Computed values

Within r2SCAN meta-GGA, KCuFCl2 (#140) is found to have a volume of the unit cell (20 atoms) of 396.5 Å³.